Calculated properties

Within r2SCAN+rVV10, P3̄m1 zirconium diselenide (0001) with a Pm3̄m TmIn₃(111) overlayer is found to have a shortest interatomic distance across the interface of 2.92 Å and a dipole potential step across the interface of -1.15 eV.